Calculations on Cl on O's site next to Ge on Ga's site in β-Ga2O3 (C2/m) with HSE06 hybrid DFT (remark: shallow levels aren't counted) yield an upper limit of the stable charge-state range of 2 e and a lowest charge at which the defect is stable of 0 e. With HSE06 hybrid DFT, we obtain for a Sn$_{\mathrm{Hf}}$-Al$_{\mathrm{Hf}}$ pair in monoclinic HfO$_{2}$ (P2$_{1}$/c) (remark: the host may rearrange around Al_Hf–Sn_Hf(+1); shallow levels aren't counted) an upper limit of the stable charge-state range of 1 e. With HSE06 hybrid DFT, we obtain for a Ga$_{\mathrm{Zr}}$-Ca$_{\mathrm{Zr}}$ pair in monoclinic ZrO$_{2}$ (P2$_{1}$/c) (remark: the host may rearrange around Ca_Zr–Ga_Zr(+1); a lower state of Ca_Zr–Ga_Zr(+1) may be missing; a level of Ca_Zr–Ga_Zr may be missing; shallow levels aren't counted) an upper limit of the stable charge-state range of 1 e. Calculations on a V$_{\mathrm{Mo}}$-F$_{\mathrm{S}}$ pair in molybdenite (MoS$_{2}$) (P6$_{3}$/mmc) with HSE06 hybrid DFT (remark: shallow levels aren't counted) yield an upper limit of the stable charge-state range of 0 e and a lowest charge at which the defect is stable of -2 e.